Simulation summary

crystal; space group; method; unit-cell volume (20 atoms) [Å³]; volume per atom [Å³]
GdSiSe3; P21/c; DFT (r2SCAN); 495.4; 24.77